[r2SCAN+U+rVV10] K2LiFeCl6 (P2_1/c): energy of formation = -1.77 eV/atom
[HSE06@PBE] In2PAs (P3m1): theoretical band gap = 0.75 eV
[HSE (33% exact exchange) defect energies in mass action] zinc-doped GaSb with a dopant concentration of 10^20 cm⁻³, annealed at 400 °C after growth at 700 °C, an anion share of 0.75 and a hydrogen partial pressure of 10^−1 bar: log10 of the holes per cm³ = 20.00, log10 of the solubility per cm³ = 20.56, supersaturation = -0.345 eV
[PBE] CsCl-type caesium bromide (Pm-3m): volume = 42.3 Å³/atom